DFT results

- Hf3V2C3N2 (I4/mmm): DFT-r2SCAN cell volume (20 atoms) 218.6 Å³
- Sr2PtN (Cmcm): rev-vdW-DF2 unit cell volume 363.8 Å³, number of formula units Z 4
- monoclinic Ag<sub>7</sub>PbP<sub>3</sub>S<sub>12</sub> (P2<sub>1</sub>/c): DFT-PBEsol unit cell volume 1912 Å³, number of formula units Z 4
- rhombohedral GaAlO<sub>3</sub> (R3m): rev-vdW-DF2 unit cell volume (hexagonal axes) 155.0 Å³, number of formula units Z 3, volume per atom 10.34 Å³
- orthorhombic TiGeO<sub>4</sub> (Cmmm): DFT-r2SCAN volume of the unit cell 118.6 Å³, number of formula units Z 2, volume per atom 9.880 Å³
- orthorhombic Ni<sub>2</sub>Pt<sub>5</sub>Ge (Pbam): DFT-r2SCAN unit cell volume 227.2 Å³, number of formula units Z 2, volume per atom 14.20 Å³
- tetragonal Ca<sub>3</sub>AgGa<sub>2</sub> (P4/mmm): MACE-MPA-0 (machine-learned potential) volume of the unit cell (Z = 1) 150.7 Å³
- Zr2Nb3Fe (R-3m): DFT-r2SCAN unit-cell volume (hexagonal axes, Z = 3) 339.5 Å³, volume per atom 18.86 Å³
- trigonal NbPtS<sub>3</sub>Se (P3m1): HSE06+D3(BJ) volume of the unit cell (6 atoms) 109.5 Å³
- tetragonal W<sub>2</sub>Co<sub>3</sub>Al<sub>3</sub> (P4mm): EAM (force field) (remark: doubtful: it relaxed to a cell whose proportions differ from the given one's by over 8%) unit cell volume (Z = 1) 117.6 Å³, volume per atom 14.70 Å³
- monoclinic SrCaAg<sub>2</sub>F<sub>6</sub> (P2<sub>1</sub>/c): DFT-r2SCAN cell volume 319.8 Å³, number of formula units Z 2
- tetragonal CuGa<sub>4</sub>AlTe<sub>8</sub> (P-42m): PET-OMat-S (machine-learned potential) cell volume V 437.8 Å³, number of formula units Z 1
- tetragonal BaPt<sub>4</sub>Sn<sub>4</sub> (P4<sub>2</sub>/n): DFT-r2SCAN cell volume 438.1 Å³, number of atoms in the cell 18
- tetragonal Zr<sub>5</sub>AlPb<sub>2</sub> (I4/mcm): DFT-r2SCAN conventional cell volume 715.2 Å³, number of atoms in the cell 32, volume per atom 22.35 Å³
- monoclinic Mg<sub>2</sub>Zn<sub>3</sub>O<sub>5</sub> (C2): MACE-MPA-0+D3(BJ) (machine-learned potential) volume of the conventional unit cell 240.3 Å³, number of atoms in the cell 20
- tetragonal Cs<sub>2</sub>CrF<sub>4</sub> (I4/mmm): DFT-r2SCAN (remark: not the ground state) cell volume V (14 atoms) 275.7 Å³
- rhombohedral Ta<sub>2</sub>NbMo<sub>3</sub> (R-3m): DFT-r2SCAN unit-cell volume (hexagonal axes, Z = 3) 312.1 Å³
- triclinic Ag<sub>16</sub>Cu<sub>8</sub>MoP<sub>7</sub>Se<sub>32</sub> (P1): DFT-r2SCAN volume of the unit cell (64 atoms) 1470 Å³, volume per atom 22.97 Å³
- orthorhombic Zr<sub>2</sub>TiAu (Ama2): DFT-r2SCAN conventional cell volume (Z = 4) 312.5 Å³
- Ca5Si7 (Cmcm): vdW-DF-cx unit cell volume 1037 Å³, number of formula units Z 4
- monoclinic Ca<sub>2</sub>RuGe<sub>2</sub> (C2/m): DFT-r2SCAN conventional cell volume (20 atoms) 432.6 Å³
- Ag6N2O6SeS (R3): AM05 volume of the conventional unit cell (hexagonal axes, 48 atoms) 712.3 Å³
- tetragonal CoGaAl (P4<sub>2</sub>/mmc): DFT-PBEsol volume of the conventional unit cell (6 atoms) 86.73 Å³
- triclinic RbFeSi<sub>2</sub>O<sub>6</sub> (P1): r²SCAN+U unit cell volume 322.6 Å³, number of atoms in the cell 20, volume per atom 16.13 Å³
- K2TeCl6 (Fm-3m): DFT-PBE volume of the unit cell (36 atoms) 1118 Å³
- CoMn (Pm-3m): MEAM (force field) unit cell volume (Z = 1) 22.77 Å³
- perovskite DyVO<sub>3</sub>: r²SCAN+U cell volume (20 atoms) 224.8 Å³
- tetragonal Ca<sub>2</sub>SnS<sub>4</sub> (I-4): r²SCAN+rVV10 volume of the conventional unit cell (Z = 2) 421.7 Å³, volume per atom 30.12 Å³
- hexagonal WSSe (P-6m2): PET-OMat-S+D3(BJ) (machine-learned potential) cell volume V 112.5 Å³, number of formula units Z 2, volume per atom 18.75 Å³
- orthorhombic K<sub>2</sub>ZnTe<sub>2</sub> (Ibam): r²SCAN+rVV10 cell volume (20 atoms) 694.4 Å³
- orthorhombic Al<sub>5</sub>SbAs<sub>4</sub> (Immm): SevenNet-0 (machine-learned potential) unit-cell volume 393.7 Å³, number of formula units Z 2
- trigonal W<sub>2</sub>SSe<sub>3</sub> (P3m1): rev-vdW-DF2 volume of the unit cell 121.0 Å³, number of atoms in the cell 6